Computed values

- Ta3Mo5 (space group #10): r²SCAN energy above hull 14 meV/atom, cohesive energy 6.68 eV/atom, states at Fermi level 0.49 per eV per atom, unenhanced Sommerfeld coefficient 9.20 mJ/(mol K²), density 12.94 g/cm³, formation energy with spin-orbit coupling -0.185 eV/atom
- ZrNbAs (space group I4/mmm): r²SCAN energy above hull 36 meV/atom, cohesive energy 5.95 eV/atom, states at Fermi level 0.49 per eV per atom, unenhanced Sommerfeld coefficient 3.48 mJ/(mol K²), density 7.78 g/cm³
- CaMgCo2Si2 (space group #164), at 6 gigapascals: PBEsol+DMFT electronic heat capacity coefficient γ 17.118 mJ/(mol K²)
- Ag8Au3 (space group C2/m): r²SCAN energy above hull 1 meV/atom, cohesive energy 3.08 eV/atom, states at Fermi level 0.26 per eV per atom, unenhanced Sommerfeld coefficient 6.8 mJ/(mol K²), density 12.66 g/cm³, formation energy with spin-orbit coupling -0.058 eV/atom
- (TiO2)0.718(Ta2O5)0.237(Lu2O3)0.045 glass: r2SCAN+rVV10 (remark: a learned potential made the glass) vibrational entropy at 300 K 2.25 k_B per atom, zero-point energy 73.2 meV/atom
- Cu2WO4 (space group #2): r²SCAN vibrational entropy (50 K) 21.0 J/(mol K), vibrational entropy (100 K) 58.8 J/(mol K), vibrational entropy (200 K) 122.5 J/(mol K), vibrational entropy (298 K) 172.2 J/(mol K), vibrational entropy (600 K) 277.2 J/(mol K), vibrational entropy (1000 K) 361.9 J/(mol K)
- CeEu4S5 (space group #139): r²SCAN energy above hull 4 meV/atom, cohesive energy 5.18 eV/atom, states at Fermi level 0.31 per eV per atom, unenhanced Sommerfeld coefficient 7.4 mJ/(mol K²), density 6.03 g/cm³
- YRhPt (space group Imma): r²SCAN energy above hull 11 meV/atom, cohesive energy 6.07 eV/atom, states at Fermi level 0.77 per eV per atom, unenhanced Sommerfeld coefficient 5.46 mJ/(mol K²), density 11.84 g/cm³, formation energy with spin-orbit coupling -0.985 eV/atom